crystal, space group, case, method, remark, result
Li1 N3, C2/m, "P substitutional on N, 2d site at (0, 0.5, 0.5)", r2SCAN with HSE06 band edges, -, unpaired electrons (charge +1) 1; unpaired electrons (charge 0) 0.00; unpaired electrons (charge -1) 1; unpaired electrons (charge -2) 0.00
Cu2 Te3 Zr1, C2/m, vanadium substitutional on Zr, r2SCAN+rVV10 with HSE06 band edges, further charges may be stable, unpaired electrons (charge 0) 1; unpaired electrons (charge -1) 2
O1 Se1 Th1, P4/nmm, N substitutional on Se, r2SCAN with HSE06 band edges, -, unpaired electrons (charge +1) 0.00; unpaired electrons (charge 0) 1; unpaired electrons (charge -1) 0.00
Al1 Ga3 N4, Cm, "antisite N on the Ga sublattice, crystallographic site 2a located at 0, 0, 0", r2SCAN with HSE06 band edges, -, unpaired electrons (charge +2) 0.00; unpaired electrons (charge +1) 1; unpaired electrons (charge 0) 0.00; unpaired electrons (charge -1) 1
β-B₂O₃, -, "S substitutional on O, crystallographic site 4a located at 0, 0.25, 0.93", r2SCAN with HSE06 band edges, -, unpaired electrons (charge +1) 1; unpaired electrons (charge 0) 0.00; unpaired electrons (charge -2) 0.00; unpaired electrons (charge -3) 1; unpaired electrons (charge -4) 0.00
LiBeN, P21/c, C on N's site, r2SCAN with HSE06 band edges, -, unpaired electrons (charge +1) 2; unpaired electrons (charge 0) 1; unpaired electrons (charge -1) 0.00
O4 Se3 Sr4, Pm, "S substitutional on O, crystallographic site 1b, atomic coordinates (0.67, 0.5, 0.33)", r2SCAN with HSE06 band edges, further charges may be stable, unpaired electrons (charge +2) 0.00; unpaired electrons (charge +1) 1; unpaired electrons (charge 0) 0.00
cubic CdS, F-43m, N substitutional on S, r2SCAN with HSE06 band edges, -, unpaired electrons (charge +3) 2; unpaired electrons (charge +2) 1; unpaired electrons (charge +1) 0.00; unpaired electrons (charge 0) 1; unpaired electrons (charge -1) 0.00